First-principles data

Calculations on cubic GaV₃C in #221 with r2SCAN yield a density of states within about 0.2 eV of the Fermi energy of 0.764 states/eV per atom, a spin polarization around the Fermi energy of 21.98 % and a largest local magnetic moment (spin contribution) of 0.829 Bohr magnetons. With PBEsol, we obtain for rhombohedral Ga₅Ni₂RhRu₂ in #166 (on the lattice of Ru2RhNi2Al5) a density of states within about 0.2 eV of the Fermi energy of 0.412 states/eV per atom. Calculations on rhombohedral Ag₃Fe₃O₄ in #166 with r2SCAN (remark: not the ground state) yield a density of states within about 0.2 eV of the Fermi energy of 0.254 states/eV per atom, a spin polarization around the Fermi energy of -100 % and a largest local magnetic moment (spin contribution) of 3.058 Bohr magnetons. Calculations on tetragonal CdGaFe₆ in #123 with optB86b-vdW yield a density of states within about 0.2 eV of the Fermi energy of 0.682 states/eV per atom, a spin polarization around the Fermi energy of -55.60 % and a largest local magnetic moment (spin contribution) of 2.536 Bohr magnetons.